crystal	symmetry	system	functional	remark	result
CsAgCdO2	C2/m	on the lattice of CsNaCdO2	HSE	-	computed band gap 1.4 eV
CaPtZn	Cmcm, No. 63	-	r²SCAN	-	nearest neighbours (Pt–Zn) 2.61 Å; nearest neighbours (Ca–Pt) 2.96 Å
Ba3Nb16O23	Cmmm, No. 65	-	r²SCAN	-	density 6.90 g/cm³; energy above competing phases -6 meV/atom; cohesive energy 6.78 eV/atom; states at Fermi level 0.17 per eV per atom
FePd5Au2	I4/mmm, No. 139	-	r²SCAN	-	states at the Fermi level 0.68 per eV per atom
tetragonal AgGaTe2 (103) on top of tetragonal AgInSe2 (103), coincidence cell 3	-	-	HSE	not checked against measurements	valence offset (film less substrate) 0.57 eV; conduction offset (film less substrate) 0.74 eV
HfCoSn	P-62m, No. 189	-	r²SCAN	-	computed band gap with spin-orbit coupling 0.00 eV
TiPt2S2Se4	P3m1	-1.5% biaxial strain in the (0001) plane, other dimensions held	GFN1-xTB (tight binding)	doubtful: it relaxed to a cell whose proportions differ from the given one's by over 8%; without LO-TO splitting	top optical phonon 282 cm-1
K2MnCl2F4	I4/mmm, No. 139	-	r2SCAN+U shifted to the HSE06 gap	-	refractive index at 589 nm (across c) 1.57; refractive index at 589 nm (along c) 1.95